Task: estimate the an index that was given by hand result for Y3CaSe4 [Pm-3m, no. 221] (gap: HSE06, wavelength: 248, period: 100, width: 30, height: 150) (remark: with an index that was given by hand).
Answer: polarization extinction ratio (PER) of the wire grid at 248 nm 56.3 dB, WGP transmission T (λ = 248 nm) 41 %, index of refraction of the film at 248 nm 2.82 and extinction coefficient k of the film at 248 nm 1.56

Q: What does Meep, on r2SCAN give for IrRuCa2O6 [C2/m, no. 12]?
A: The polarization extinction ratio (PER) of the wire grid at 248 nm is 14.1 dB and the WGP transmission T (λ = 248 nm) is 62 %.

Q: What does Meep, on r2SCAN give for Ir2Bi2O7 [Imma, no. 74]?
A: The polarization extinction ratio (PER) of the wire grid at 248 nm is 40.7 dB and the WGP transmission T (λ = 248 nm) is 43 %.

Task: estimate the Meep, on r2SCAN result for Fe2YGe2 [I4/mmm, no. 139].
Answer: polarization extinction ratio (PER) of the wire grid at 248 nm 33.1 dB and WGP transmission T (λ = 248 nm) 44 %

Q: What does Meep, on r2SCAN give for ordered TiGa0.5Al0.5 [P4/mmm, no. 123]?
A: The polarization extinction ratio (PER) of the wire grid at 248 nm is 40.6 dB and the WGP transmission T (λ = 248 nm) is 41 %.